{"formula": "YCo12B6", "sg": "R-3m", "xc": "DFT (r2SCAN)", "total magnetic moment per formula unit [μB]": 9.60}
{"formula": "PbZr₃Si₄O₁₆", "sg": "P4̄m2", "xc": "r²SCAN+rVV10", "net moment per formula unit [μB]": 0.00}
{"formula": "SrB2C2", "sg": "I4/mcm", "xc": "DFT (r2SCAN)", "magnetic moment per formula unit [μB]": 0.00}
{"formula": "SrGa₂Sn₃", "sg": "P6₅22", "xc": "DFT (r2SCAN)", "magnetic moment [μB per formula unit]": 0.00}
{"formula": "BiFeO₃", "sg": "P2₁3", "xc": "PBE+U", "net magnetic moment [μB/formula unit]": 0.00}
{"formula": "Ir₂ZnSn₂", "sg": "P3̄m1", "xc": "DFT (r2SCAN)", "magnetic moment [μB per formula unit]": 0.00}
{"formula": "FeTiO₃", "sg": "Cmcm", "xc": "r²SCAN+U", "net magnetic moment [μB per formula unit]": 0.00}
{"formula": "CrZnTe2", "sg": "R-3m", "xc": "WC", "remark": "not the ground state", "net magnetic moment [μB per formula unit]": 3.34}
{"formula": "WMoF₆", "sg": "P2/c", "xc": "DFT (r2SCAN)", "magnetic moment [μB per formula unit]": 0.00}
{"formula": "Co₂PdNi₅", "sg": "R3m", "xc": "DFT (PBEsol)", "remark": "another spin order may be lower", "net magnetic moment [μB per formula unit]": 6.78}
{"formula": "CuNi₂O₃", "sg": "C2/m", "xc": "hybrid DFT (HSE06)", "remark": "doubtful", "net magnetic moment [μB per formula unit]": 0.00}
{"formula": "MgSbTe", "sg": "P3̄m1", "xc": "r²SCAN+rVV10", "magnetic moment per formula unit [μB]": 0.00}